{"compound": "EuPdAs", "space_group": "P63/mmc", "method": "r2SCAN", "net moment [μB per atom]": 0.00}
{"compound": "BaScPt2", "space_group": "P21/m", "method": "r2SCAN", "net moment [μB per atom]": 0.00}
{"compound": "CsKPtP2", "space_group": "Cmcm", "method": "r²SCAN+rVV10", "net moment [μB per atom]": 0.00}
{"compound": "RbNaMg2F6", "space_group": "Pmc21", "method": "r2SCAN", "net moment [μB per atom]": 0.00}
{"compound": "LaBiHI2", "space_group": "R-3m", "method": "r2SCAN", "net moment [μB per atom]": 0.00}
{"compound": "Pu3Ga4Al5", "space_group": "P4/mmm", "method": "r2SCAN", "net moment [μB per atom]": 0.00}
{"compound": "HfW2Be3", "space_group": "P6/mmm", "method": "PBE", "net moment [μB per atom]": 0.00}
{"compound": "HgAs2O6", "space_group": "P63/mcm", "method": "r²SCAN+rVV10", "net moment [μB per atom]": 0.00}